DFT results

According to HSEsol, alpha-NiS (P63/mmc) has a unit cell volume of 50.35 Å³ and a number of formula units Z of 2.
At the HSE06+D3(BJ) level, C14H20MnN2S10 (P-1) shows a unit cell volume of 600.1 Å³ and a number of formula units Z of 1.
At the r2SCAN meta-GGA level, Mg2LaZn2 (#139) shows a unit cell volume (10 atoms) of 229.7 Å³.
According to r2SCAN meta-GGA, Ta5Bi (#65) has a unit cell volume of 227.0 Å³ and a number of atoms in the cell of 12.
At the r2SCAN meta-GGA level, L12 VCo3 shows a unit cell volume (Z = 1) of 42.04 Å³.
According to r2SCAN meta-GGA, AgCrSe2 (#160) has a unit cell volume (hexagonal axes, 48 atoms) of 981.1 Å³ and a volume per atom of 20.44 Å³.
At the MACE-MPA-0 (machine-learned potential) level, W2CSi (#31) shows a unit cell volume (Z = 2) of 102.4 Å³ and a volume per atom of 12.80 Å³.
At the PBE+D4 level, CuSe3 (P4/mmm) shows a unit cell volume (Z = 1) of 83.64 Å³.